{"compound": "K₂HgSnSe₄", "space_group": "I-42m", "method": "r2SCAN+rVV10", "unit cell volume [Å³]": 448.5, "number of formula units Z": 2}
{"compound": "LuPt₂", "space_group": "Fd-3m", "method": "DFT-r2SCAN", "volume of the conventional unit cell [Å³]": 434.4, "number of atoms in the cell": 24}
{"compound": "ScPt₂Ni", "space_group": "I4/mmm", "method": "DFT-HSE06", "remark": "doubtful", "cell volume [Å³]": 121.7, "number of formula units Z": 2, "volume per atom [Å³]": 15.21}
{"compound": "ZrMo2S8", "space_group": "P-3m1", "method": "rev-vdW-DF2", "unit-cell volume [Å³]": 274.3, "number of atoms in the cell": 11, "volume per atom [Å³]": 24.94}
{"compound": "BaPb", "space_group": "P6₃/mmc", "method": "MACE-MPA-0 (machine-learned potential)", "conventional cell volume [Å³]": 185.9, "number of formula units Z": 2}
{"compound": "WS2", "space_group": "P63/mmc", "method": "r2SCAN+rVV10", "unit-cell volume (Z = 2) [Å³]": 108.7, "volume per atom [Å³]": 18.12}
{"compound": "ordered Sn₀.₆₂₅Ge₀.₃₇₅", "space_group": "P-43m", "method": "DFT-PBEsol", "volume of the conventional unit cell [Å³]": 241.4, "number of atoms in the cell": 8}
{"compound": "ScReIr₆", "space_group": "Fm-3m", "method": "DFT-r2SCAN", "unit cell volume (32 atoms) [Å³]": 465.3, "volume per atom [Å³]": 14.54}
{"compound": "SrCaTi₂SnO₈", "space_group": "Cm", "method": "DFT-r2SCAN", "volume of the unit cell (26 atoms) [Å³]": 348.7}
{"compound": "EuCdSTe", "space_group": "R3m", "method": "DFT-PBE", "cell volume (hexagonal axes) [Å³]": 335.1, "number of atoms in the cell": 12}
{"compound": "GdGe₃₉SbTe₈Se₃₁", "space_group": "P1", "method": "DFT-r2SCAN", "unit cell volume (80 atoms) [Å³]": 2074}
{"compound": "Zr₃Se₄Te₂", "space_group": "P3m1", "method": "r2SCAN+D3(BJ)", "unit cell volume [Å³]": 245.6, "number of atoms in the cell": 9}
{"compound": "V₂Ir₃Zn", "space_group": "P4/mmm", "method": "DFT-r2SCAN", "volume of the conventional unit cell (6 atoms) [Å³]": 82.40}
{"compound": "AlNbBr₈", "space_group": "Cmcm", "method": "r2SCAN+rVV10", "unit cell volume (Z = 4) [Å³]": 1264}
{"compound": "FeGa3", "space_group": "P42/mnm", "method": "revPBE+D3", "unit-cell volume [Å³]": 247.2, "number of atoms in the cell": 16}
{"compound": "Zr2SeS", "space_group": "Imma", "method": "DFT-r2SCAN", "volume of the unit cell [Å³]": 311.1, "number of atoms in the cell": 16, "volume per atom [Å³]": 19.44}